Simulation summary

* Zn2HfPbO6 (space group R3): SevenNet-0 (machine-learned potential) unit-cell volume (hexagonal axes, 30 atoms) 369.7 Å³
* tetragonal Li2YScO4 (space group P4122, no. 91): r2SCAN meta-GGA unit-cell volume (Z = 4) 363.5 Å³
* cubic Cu8O2SeS (space group F-43m, no. 216): SevenNet-l3i5 (machine-learned potential) unit-cell volume 808.6 Å³, number of atoms in the cell 48
* V2C (space group P-31m): r2SCAN meta-GGA unit-cell volume 97.20 Å³, number of atoms in the cell 9
* orthorhombic Hf2Zr2CN3 (space group Imm2, no. 44): PET-OMAD-S (machine-learned potential) unit-cell volume (16 atoms) 188.7 Å³
* tetragonal Rb3KO2 (space group P-4m2, no. 115): PBE0-1/3 unit-cell volume (6 atoms) 148.0 Å³
* monoclinic Cu3Pd5Sn3 (space group Cm, no. 8): PET-OMat-S (machine-learned potential) unit-cell volume 353.0 Å³, number of formula units Z 2
* cubic RuCu2Ti (space group F-43m, no. 216): HSE06 hybrid DFT unit-cell volume (Z = 4) 212.7 Å³
* orthorhombic Ba4Ti3O10 (space group Fmm2, no. 42): r2SCAN meta-GGA unit-cell volume 952.7 Å³, number of atoms in the cell 68
* orthorhombic BiSbF6 (space group Amm2, no. 38): MS2 unit-cell volume 222.5 Å³, number of formula units Z 2, volume per atom 13.91 Å³
* hydroxyl topaz (Al2SiO4(OH)2) (space group Pnma, no. 62): r²SCAN+D3 unit-cell volume (Z = 4) 353.3 Å³
* Cs2NiAs4 (space group Cccm): r2SCAN meta-GGA unit-cell volume (Z = 4) 906.6 Å³, volume per atom 32.38 Å³
* Pa3VSb5 (space group P63/mcm): r²SCAN+rVV10 unit-cell volume 448.6 Å³, number of atoms in the cell 18, volume per atom 24.92 Å³
* cubic Sc2AgGa (space group Fm-3m, no. 225): DFT-LDA unit-cell volume (Z = 4) 292.1 Å³
* La2NSe (space group P4/nmm): r2SCAN meta-GGA unit-cell volume 196.2 Å³, number of atoms in the cell 8, volume per atom 24.53 Å³
* SrIr2 (space group Fd-3m): optB86b-vdW unit-cell volume (24 atoms) 457.0 Å³, volume per atom 19.04 Å³
* tetragonal SnF4 (space group I4/mmm, no. 139): optB86b-vdW unit-cell volume (Z = 2) 133.9 Å³
* C15 ScAl2: rev-vdW-DF2 unit-cell volume 431.0 Å³, number of atoms in the cell 24
* triclinic In2SiO3 (space group P1, no. 1): r2SCAN meta-GGA unit-cell volume 1164 Å³, number of atoms in the cell 72, volume per atom 16.17 Å³
* orthorhombic Pb2SnTiSe6 (space group Pmm2, no. 25): SevenNet-0 (machine-learned potential) unit-cell volume 300.8 Å³, number of atoms in the cell 10
* monoclinic Bi3Sb2Te2 (space group C2/m, no. 12): r2SCAN meta-GGA unit-cell volume 499.4 Å³, number of formula units Z 2, volume per atom 35.67 Å³
* orthorhombic PdAuSn8 (space group C222, no. 21): DFT (PBEsol) unit-cell volume 481.9 Å³, number of atoms in the cell 20, volume per atom 24.09 Å³
* orthorhombic Ta3Mn (space group Immm, no. 71): r2SCAN meta-GGA unit-cell volume (Z = 2) 129.1 Å³
* monoclinic RbLuP2O7 (space group P21/c, no. 14): r2SCAN meta-GGA unit-cell volume 691.2 Å³, number of atoms in the cell 44, volume per atom 15.71 Å³